Compound & Space group & Case & Functional & Result \\
\hline
CuIrSiS4 & Imma, No. 74 & at a temperature of 300 K & r2SCAN meta-GGA & phonon frequency at 50% of cumulative κ_lat (grain size 100 nm) 79 cm-1; phonon frequency at 90% of cumulative κ_lat (grain size 100 nm) 209 cm-1 \\
SiAsS3 & C2/m, No. 12 & - & r2SCAN+rVV10 & splitting of the top two valence bands 0.21 eV \\